Q: What does SevenNet-0 (machine-learned potential) give for cubic Ti<sub>6</sub>Ga<sub>2</sub>O (Fm-3m)?
A: The heat of formation is -0.86 eV per atom.

Q: What does DFT-r2SCAN give for monoclinic HgSb<sub>2</sub>SeSCl<sub>2</sub> (Cm) ((100) biaxial strain, ε = +1%)?
A: The energy relative to the unstrained structure is 0.450 meV atom⁻¹ and the mean biaxial stress (tension positive) is 0.301 GPa.

Task: estimate the DFT-r2SCAN result for orthorhombic HfRh<sub>6</sub>Ga<sub>5</sub> (Cmmm).
Answer: B<sub>0</sub> 208 GPa

Q: What does r2SCAN+rVV10 shifted to the HSE06 gap give for monoclinic Er(OH)<sub>2</sub>Cl (P2<sub>1</sub>/m)?
A: The static refractive index n(0) is 1.80, the high-frequency dielectric constant is 3.26, the refractive index at 589 nm is 1.83, the Δn(λ → ∞) is 0.066, the birefringence Δn at 589 nm is 0.069 and the Abbe value is 56.

Task: estimate the DFT-r2SCAN result for hexagonal Ca<sub>2</sub>Mg<sub>6</sub>In<sub>3</sub> (P-62m).
Answer: reflectance dip wavelength 440 nm and minimum reflectance of the dip 62 %

Q: What does r2SCAN+rVV10 shifted to the HSE06 gap give for monoclinic CsYSiS<sub>4</sub> (P2<sub>1</sub>)?
A: The E<sub>onset</sub> (direct absorption, α = 1/μm) is 4.17 eV, the calculated offset of the absorption onset above the band gap is 0.26 eV, the E<sub>onset</sub> (direct absorption, α = 10/μm) is 4.54 eV, the α<sub>direct</sub> at λ = 589 nm is 0.00 per μm and the photovoltaic efficiency limit of a 0.5 μm film from direct optical transitions is 0.0 %.

Q: What does r2SCAN+rVV10 with HSE06 band edges give for C<sub>O</sub> in orthorhombic AgVO<sub>3</sub>·H<sub>2</sub>O (Pnma) (growth environment most conducive to this defect, lattice site 4c (0.12, 0.25, 0.95))?
A: The defect formation energy with E<sub>F</sub> halfway between the VBM and CBM is 7.03 eV.

Q: What does DFT-HSE06 give for Li4ScSbO6 (C2)?
A: The calculated E<sub>gap</sub> is 5.56 eV.

Task: estimate the r2SCAN+rVV10 result for non-crystalline Hf<sub>0.59</sub>Ti<sub>0.24</sub>Ta<sub>0.17</sub>O<sub>2.085</sub> (remark: a learned potential made the glass).
Answer: constant-volume specific heat (harmonic approximation, 100 K) 0.128 kJ/(kg K), constant-volume specific heat (harmonic approximation, 150 K) 0.194 kJ/(kg K), constant-volume specific heat (harmonic approximation, 200 K) 0.247 kJ/(kg K), constant-volume specific heat (harmonic approximation, 250 K) 0.287 kJ/(kg K), constant-volume specific heat (harmonic approximation, 300 K) 0.316 kJ/(kg K) and constant-volume specific heat (harmonic approximation, 400 K) 0.355 kJ/(kg K)

In the lab, Ni3Ga (Pm-3m) shows a saturation moment per atom of 0.029 μB (doped with 0.1 at.% Fe; printed per Fe atom, magnetization).
Q: What does OFR2 give for Ni3Ga (Pm-3m)?
A: The net magnetization is 0.21 Bohr magnetons per atom.

Q: What does DFT-r2SCAN give for monoclinic Cu<sub>2</sub>Ge(PO<sub>4</sub>)<sub>2</sub>(OH)<sub>2</sub>·4H<sub>2</sub>O (P2<sub>1</sub>/c)?
A: The elastic modulus c<sub>11</sub> is 131 GPa, the elastic modulus c<sub>12</sub> is 12.6 GPa, the elastic modulus c<sub>13</sub> is 20.5 GPa, the elastic modulus c<sub>22</sub> is 45.2 GPa, the elastic modulus c<sub>23</sub> is 19.1 GPa and the elastic modulus c<sub>33</sub> is 87.4 GPa.

Task: estimate the r2SCAN with spin–orbit coupling result for p-type carriers in monoclinic La<sub>4</sub>PdO<sub>7</sub> (C2/m) (remark: The undoped crystal's own electrons and holes change the coefficient by 10 μV/K or more up to 10¹⁸ per cm³ at 600 K and up to 10²⁰ at 900 K, and the second set's often at heavier doping and lower temperature too. Those values, of which some even have their sign reversed, hang on the gap, and on giving electrons and holes the same relaxation time. r2SCAN usually makes a gap too narrow. HSE06 gives these bands a gap of 2.17 eV).
Answer: maximum power factor divided by relaxation time at 300 K 14 ×10¹⁰ W/(m K² s), maximum power factor divided by relaxation time at 600 K 21 ×10¹⁰ W/(m K² s) and maximum power factor divided by relaxation time at 900 K 26 ×10¹⁰ W/(m K² s)